Computed values

| Compound | Symmetry | Case | Method | Result |
|---|---|---|---|---|
| monoclinic Mo2W6Nb3 | C2/m, no. 12 | at the lattice parameters of V3W6Mo2 | DFT-PBEsol | calculated bandgap energy 0.0 eV |
| ThNi2(10-11)/InI(111) interface | - | - | r2SCAN+rVV10 | shortest nearest-neighbour distance across the interface 2.54 angstrom; interfacial dipole shift -0.78 eV |